Simulation summary

Calculations on ordered AlAs0.5Sb0.5 (space group #115) (-1% isotropic strain within the (001) plane) with PBE yield a calculated band gap of 0.75 eV.

Calculations on Sc2MgIn (space group #225) with PBEsol, quasi-harmonic to first order yield an average linear thermal expansion coefficient at 300 K (PBEsol) of 13.6 ppm/°C, an average linear thermal expansion coefficient from 300 to 1000 K calculated with PBEsol of 14.4 ppm/°C, a PBEsol Grüneisen parameter γ at 300 K of 1.43 and an α_V B_T (300 K, PBEsol) of 2.62 MPa/K.